TiNi2 in Fd-3m, No. 227 by SCAN+rVV10 → mean density of states in a window of roughly ±0.2 eV centred on E_F 1.071 states/eV per atom
Nb6MoRu in Pmmm, No. 47 by mBEEF → mean density of states in a window of roughly ±0.2 eV centred on E_F 0.672 states/eV per atom
CaLuZn4 in F-43m, No. 216 by LDA → mean density of states in a window of roughly ±0.2 eV centred on E_F 0.405 states/eV per atom
Ta2Zn in Fmmm, No. 69 by WC → mean density of states in a window of roughly ±0.2 eV centred on E_F 0.788 states/eV per atom, average Fermi velocity 4.545 10⁵ m/s